| Crystal | Symmetry | Method | Result |
|---|---|---|---|
| MgVNi6 | P4/mmm | DFT-r2SCAN | site moments (V) -0.22 μB |
| Y5AuSn3 | No. 193 | DFT-r2SCAN | site moments (Sn) -0.04 μB |
| YScTe2 | No. 44 | r²SCAN+rVV10 | site moments (Y) 0.31 μB; site moments (Sc) 0.55 μB |
| Rh2MnSi | No. 123 | DFT-r2SCAN | site moments (Rh) 0.51 μB; site moments (Mn) 3.89 μB |
| C8H11ClCuN2O3S | No. 2 | r²SCAN+rVV10 | site moments (Cu) 0.64 μB; site moments (Cl) 0.06 μB |
| Tl2GdP2S7 | No. 12 | r²SCAN+rVV10 | site moments (Gd) 6.98 μB |
| CdNpF6 | No. 225 | r²SCAN+U | site moments (Np) 2.58 μB |
| Ba4AgZn | P4/mmm | r²SCAN+rVV10 | site moments (Ag) 0.05 μB; site moments (Zn) 0.07 μB |